Calculated properties

Task: estimate the r²SCAN+rVV10 with HSE06 band edges result for P-1 Te3SeO8(001) with an I41/amd calcium chromate (100) overlayer.
Answer: valence offset (film less substrate) -0.679 eV and conduction offset (film less substrate) -1.04 eV

Q: What does PBEsol give for zirconium platinum germanide (ZrPtGe) [No. 189]?
A: The bulk modulus is 184 GPa.